DFT results

Crystal, Space group, Functional, Result
C2 Fe2 La2 N1, C2/m, r²SCAN, ρλ along the worst axis 69.5 ×10⁻¹⁶ Ω m²
In3 Ni12 Zn1, P4/mmm, r²SCAN, ρλ along the worst axis 16.5 ×10⁻¹⁶ Ω m²; spin polarization P of the electric current 24 %
Nb1 Pt2 Zn1, P4/mmm, r²SCAN, ρλ along the worst axis 12.7 ×10⁻¹⁶ Ω m²
Cu1 P2 Sc1, P4/nmm, r²SCAN, ρλ along the worst axis 163 ×10⁻¹⁶ Ω m²
C1 In1 Ir1 Sr2, P4/mmm, r²SCAN, ρλ along the worst axis 19.5 ×10⁻¹⁶ Ω m²
Ti3NbIn, Cmcm, r²SCAN, ρλ along the worst axis 44.2 ×10⁻¹⁶ Ω m²; spin polarization P of the electric current 15 %
Pd4PtBi2, C2/m, r²SCAN, ρλ along the worst axis 22.5 ×10⁻¹⁶ Ω m²
Sr2Cu2Ga, Immm, r²SCAN, ρλ along the worst axis 46.4 ×10⁻¹⁶ Ω m²
Nb1 Ru1 Te4, Pmn21, r2SCAN+rVV10, ρλ along the worst axis 129 ×10⁻¹⁶ Ω m²
As4 Hf2 Ni2 Pd2 Ti1, Pm, r²SCAN, ρλ along the worst axis 327 ×10⁻¹⁶ Ω m²
Y2Pd2Ag, P4/mbm, r²SCAN, ρλ along the worst axis 18.3 ×10⁻¹⁶ Ω m²
TbCuAl, P-62m, r²SCAN, ρλ along the worst axis 19.7 ×10⁻¹⁶ Ω m²
Cu1 Pt4 Sn3 Sr2, P-4m2, r²SCAN, ρλ along the worst axis 27.2 ×10⁻¹⁶ Ω m²
Ca3 Ga3 Ni1, C2/m, r²SCAN, ρλ along the worst axis 57.2 ×10⁻¹⁶ Ω m²
P2 Pd2 Y1, I4/mmm, r²SCAN, ρλ along the worst axis 19.1 ×10⁻¹⁶ Ω m²
Rh2Pd3Pt2, C2/m, r²SCAN, ρλ along the worst axis 9.86 ×10⁻¹⁶ Ω m²; spin polarization P of the electric current 15 %
Al2 Cu4 Mg3, C2/m, r²SCAN, ρλ along the worst axis 17.8 ×10⁻¹⁶ Ω m²
Al2 Fe1 Pt1, P4/mmm, r²SCAN, ρλ along the worst axis 13.3 ×10⁻¹⁶ Ω m²; spin polarization P of the electric current 56 %
In1 Mg2 Pd1, P63/mmc, r²SCAN, ρλ along the worst axis 18.1 ×10⁻¹⁶ Ω m²
Cu4 Ga2 Hf3, C2/m, r²SCAN, ρλ along the worst axis 20.8 ×10⁻¹⁶ Ω m²
Ag4 Dy3 Sn4, Immm, r²SCAN, ρλ along the worst axis 67.0 ×10⁻¹⁶ Ω m²
C1 Hf1 S1 Sc1, P-3m1, r²SCAN, ρλ along the worst axis 362 ×10⁻¹⁶ Ω m²
Sb1 Ta1, P4/nmm, r2SCAN+rVV10, ρλ along the worst axis 36.8 ×10⁻¹⁶ Ω m²
Ni8 Pt1 Sc3, R3m, r²SCAN, ρλ along the worst axis 31.1 ×10⁻¹⁶ Ω m²; spin polarization P of the electric current 17 %
Zr2InSb3, P-4m2, r²SCAN, ρλ along the worst axis 86.3 ×10⁻¹⁶ Ω m²
Hf2 Ir1 Zn1, P21/m, r²SCAN, ρλ along the worst axis 28.0 ×10⁻¹⁶ Ω m²
Al1 Ga2 Ti1, I-4m2, r²SCAN, ρλ along the worst axis 15.6 ×10⁻¹⁶ Ω m²
Al1 Co2 Sc1 Zr1, Imm2, r²SCAN, ρλ along the worst axis 40.1 ×10⁻¹⁶ Ω m²
Nb1 Ni1 Ta1, Fddd, r²SCAN, ρλ along the worst axis 17.6 ×10⁻¹⁶ Ω m²
Au7 Sr2 Zn12, P-6, r²SCAN, ρλ along the worst axis 24.3 ×10⁻¹⁶ Ω m²
Ce3 Tl5, Cmcm, r²SCAN, ρλ along the worst axis 37.0 ×10⁻¹⁶ Ω m²
Cu2 Ge2 Y1, P4/nmm, r²SCAN, ρλ along the worst axis 17.1 ×10⁻¹⁶ Ω m²